Y2PO (space group Pmmn) by r2SCAN → DOS(E_F) 0.30 per eV per atom
Ag2Pt3O8 (silver platinum oxide) (space group C2/m) by r2SCAN → worst-axis ρ_0λ 255 ×10⁻¹⁶ Ω m², transport spin polarisation -95 %
MoSi2N4 on PtTe2 by r2SCAN+rVV10 with HSE06 band edges (remark: this method failed a lab check: barrier for holes) → valence band offset of PtTe2 with respect to MoSi2N4 1.503 eV
PbY2Br2 (lead yttrium bromide) (space group R-3m) by r2SCAN+rVV10 → calculated minimum direct band gap 0.74 eV, calculated band gap including spin-orbit coupling 0.00 eV
NaFe3Al6Si6O21(BO3)3F (space group R3m) by r2SCAN+U → zz component of the Na electric-field-gradient tensor in its principal axis system 0.167 ×10²¹ V/m², EFG asymmetry parameter η at the Na site 0.13, magnitude of C_Q(Na) 0.419 MHz, position of the highest-frequency peak in the sodium NQR spectrum 0.210 MHz, zz component of the Fe electric-field-gradient tensor in its principal axis system -5.63 ×10²¹ V/m², EFG asymmetry parameter η at the Fe site 0.71
CsBiF6 (space group R-3), F vacancy, in the growth that favours it most by r2SCAN with HSE06 band edges → E_f(q = +1, E_F = E_VBM) -1.71 eV, E_f(q = 0, E_F = E_VBM) 1.21 eV, E_f(q = -1, E_F = E_VBM) 5.71 eV
Na8TiAs4 (space group Fd-3m) by r2SCAN → 1D u_rms(Na) at 298 K 0.152 angstrom, 1D u_rms(Ti) at 298 K 0.095 angstrom, 1D u_rms(As) at 298 K 0.110 angstrom
intermetallic Pd3PtZn (space group C2/c) by r2SCAN → number of electrons in occupied 4d states per Pd atom 9.4, barycentre of the filled part of the Pd 4d band referenced to the Fermi energy -2.65 eV, number of electrons in occupied 5d states per Pt atom 9.1, barycentre of the filled part of the Pt 5d band referenced to the Fermi energy -2.88 eV, number of electrons in occupied 3d states per Zn atom 10, barycentre of the filled part of the Zn 3d band referenced to the Fermi energy -6.98 eV
Hg3BeTe4 (mercury beryllium telluride) (space group I-42m), negative charge carriers (e⁻) by r2SCAN+SOC (remark: The undoped crystal's own electrons and holes change the coefficient by 10 μV/K or more up to 10¹⁸ per cm³ at 600 K and up to 10¹⁸ at 900 K, and the second set's often at heavier doping and lower temperature too. Those values hang on the gap, and on giving electrons and holes the same relaxation time. r2SCAN usually makes a gap too narrow. HSE06 gives these bands a gap of 0.60 eV) → thermopower at 600 K for a doping level of 1e+18 cm⁻³ -178 μV/K, thermopower at 600 K for a doping level of 1e+19 cm⁻³ -84 μV/K
Nb2Fe2BiSb (space group Pm), 57Fe Mössbauer spectrum by r2SCAN → mean isomer shift δ (vs. α-Fe) 0.08 mm/s
Li3Mn2CrO6 (lithium manganese chromium oxide) (space group C2/m) by r2SCAN+U → cell volume per atom 9.0 Å^3/atom
B4 MgSe by PBE0 → calculated energy gap 4.33 eV; vs experimental value: MgSe (zincblende, F-43m): band gap 4.0 eV
La2V2N5 (lanthanum vanadium nitride) (space group C2/m) by r2SCAN → number of electrons in occupied 2p states per N atom 4.0, barycentre of the filled part of the N 2p band referenced to the Fermi energy -3.90 eV
monoclinic Zn3(BO3)2 by r2SCAN shifted to the HSE06 gap → direct absorption onset at α = 1 μm⁻¹ 5.44 eV, calculated E_onset − E_g 0.65 eV, direct absorption onset at α = 10 μm⁻¹ 6.71 eV, optical absorption coefficient for vertical transitions at a wavelength of 589 nm 0.00 per μm, ideal PCE at 0.5 μm absorber thickness (direct transitions only) 0.0 %
Y3CBi (space group Cmmm) by r2SCAN (remark: metallic, and in good metals electrons carry most of the heat) → K/μ 1.54, longitudinal sound velocity v_L 4.45 km s⁻¹, v_t 2.63 km s⁻¹, v_m 2.91 km s⁻¹, Debye characteristic temperature 299 K, κ_ph,min 0.64 W/m-K
Ca3Ge0.476Sn0.524O (space group Pm-3m), random solid solution by r2SCAN → formation energy -1.77 eV atom⁻¹
Eu2MgH6 (europium magnesium hydride) (space group P-3m1) by r2SCAN → compression modulus 52 GPa
intermetallic Y2Cu7Al (space group P-4m2) by r2SCAN → average atomic basin volume of yttrium from Bader analysis 15.4 Å³, average atomic basin volume of copper from Bader analysis 16.9 Å³, average atomic basin volume of aluminum from Bader analysis 10.5 Å³
C12H8CuN4O2 (space group P21) by HSE06 → calculated minimum direct band gap 3.34 eV
Sc2MnAlBi (space group P4/nmm) by r2SCAN+rVV10 → calculated energy gap 0.00 eV
Mg3HgS2Te2 (space group P3m1) by PBEsol → cell volume per atom 28.0 Å^3/atom
WSi2 on Si(110), with segregated Y by r2SCAN → energy per unit interface area 1.16 J/m²
intermetallic Ca2LaCu (space group P4mm) by r2SCAN → average partial charge on calcium by Bader partitioning 0.75 e, average partial charge on lanthanum by Bader partitioning 0.21 e, average partial charge on copper by Bader partitioning -1.71 e
Li5In2SbTe2S6 (space group P2) by r2SCAN+rVV10 → compression modulus 34 GPa
zinc-blende InSb (space group F-43m), interstitial Sb, in the growth that favours it most by r2SCAN+rVV10 with HSE06 band edges → E_form (E_F at midgap) 2.65 eV
amorphous Al50Hf33Y17 oxide by r2SCAN+rVV10 (remark: a learned potential made the glass) → harmonic specific heat at 500 K 0.505 kJ/(kg K), harmonic specific heat at 600 K 0.526 kJ/(kg K)
FeIn2SnO6 (iron indium tin oxide) (space group P1) by r2SCAN+U shifted to the HSE06 gap → calculated E_onset − E_g 2.09 eV, direct absorption onset at α = 10 μm⁻¹ 3.85 eV, optical absorption coefficient for vertical transitions at a wavelength of 589 nm 0.35 per μm, ideal PCE at 0.5 μm absorber thickness (direct transitions only) 5.9 %
TlCaGaO4 (thallium calcium gallium oxide) (space group Cmcm) by r2SCAN shifted to the HSE06 gap → refractive index n along [100] at λ = 589 nm 2.05, b-axis refractive index at 589 nm 2.16, refractive index along the c axis at 589 nm 2.29
NaLiNb2Se4 (sodium lithium niobium selenide) (space group P-3m1) by r2SCAN (remark: without LO-TO splitting) → maximum zone-center phonon frequency (no LO-TO splitting) 360 cm⁻¹
ordered In0.6Al0.4Sb (space group R3m) by PBEsol → cell volume per atom 32.3 Å^3/atom
CuHg2GaTe4 (copper mercury gallium telluride) (space group I-4) by r2SCAN+rVV10 → shortest Cu–Te distance 2.55 angstrom, shortest Ga–Te distance 2.64 angstrom, shortest Hg–Te distance 2.82 angstrom
intermetallic Eu5Rh2 (space group C2/c) by r2SCAN → shortest Eu–Rh distance 2.88 angstrom